DFT results

## InNiSn (P42/mmc, no. 131)
DFT-PBEsol results
volume of the conventional unit cell (6 atoms): 117.2 Å³

## elemental silicon (C2/m, no. 12)
GFN1-xTB (tight binding) results
unit cell volume (12 atoms): 282.9 Å³

## ZnAlAsSe (Cc, no. 9)
r2SCAN+rVV10 results
cell volume (16 atoms): 361.8 Å³

## Cd3Zn2S4Se (R3m, no. 160)
DFT-PBEsol results
unit cell volume (hexagonal axes): 691.0 Å³
number of atoms in the cell: 30

## BiGa(BO3)2 (R-3, no. 148)
DFT-r2SCAN results
unit cell volume (hexagonal axes): 318.0 Å³
number of atoms in the cell: 30

## Cs3As (P63cm)
revTPSS results
unit cell volume: 1154 Å³
number of formula units Z: 6

## TaCrC (P4/nmm, no. 129)
DFT-r2SCAN results
conventional cell volume (6 atoms): 71.40 Å³

## MgBi (C2/m, no. 12)
r2SCAN+rVV10 results
unit-cell volume: 107.6 Å³
number of atoms in the cell: 4

## LuPdIn (P-62m, no. 189)
PET-MAD-S 1.6 (machine-learned potential) results
unit cell volume: 185.6 Å³
number of formula units Z: 3
volume per atom: 20.63 Å³

## Li4TaNb3O12 (R3)
DFT-HSE06 results
unit cell volume (hexagonal axes): 631.2 Å³
number of atoms in the cell: 60

## TaCrN2 (P-6, no. 174)
PW91 results
unit-cell volume: 124.6 Å³
number of formula units Z: 3

## InGa5Al2As8 (Cm, no. 8)
DFT-PBEsol results
volume of the conventional unit cell (32 atoms): 748.6 Å³

## TiWGe2Si2 (F222, no. 22)
DFT-PBEsol results
unit cell volume (Z = 4): 343.9 Å³

## LiCo4Mn5Si10N20 (I-4)
DFT-r2SCAN results
unit cell volume (Z = 2): 819.2 Å³
volume per atom: 10.24 Å³

## InGa3Tl4Se8 (P3m1, no. 156)
rev-vdW-DF2 results
volume of the conventional unit cell: 457.5 Å³
number of formula units Z: 1

## Rh4CoAl5 (P4/mmm, no. 123)
r2SCAN+rVV10 results
unit-cell volume (10 atoms): 127.7 Å³